Calculated properties

When Pm-3m VRh3(100) on I4/mcm BaTe2(101) is calculated with r2SCAN+rVV10, the shortest distance across is 2.61 Å and the interface dipole is 0.481 eV.
When ScS(100)/Sb2AsS2(20-1) is calculated with r2SCAN+rVV10, the shortest distance across is 2.88 Å and the interface dipole is -1.08 eV.
When MgGeP2(001)/Ba3TiS5(001) is calculated with r2SCAN+rVV10, the shortest distance across is 2.34 Å.
When NbP(001)/Cu3NbS4(100) is calculated with r2SCAN+rVV10, the shortest distance across is 2.29 Å.
When P4/mmm TaRu(101) on F-43m CdSe(110) is calculated with r2SCAN+rVV10, the shortest distance across is 2.58 Å and the interface dipole is 0.23 eV.
We ran r2SCAN+rVV10 on Ti3Al(0001)/NdOCl(001) and found that its shortest distance across is 2.39 Å and its interface dipole is 0.727 eV.
We ran r2SCAN+rVV10 on Ti3AlC(110)/orthorhombic CaSnO3(010) and found that its shortest distance across is 1.80 Å and its interface dipole is 0.12 eV.
We ran r2SCAN+rVV10 on Y4C5(110)/CaO2(001) and found that its shortest distance across is 2.09 Å and its interface dipole is -0.72 eV.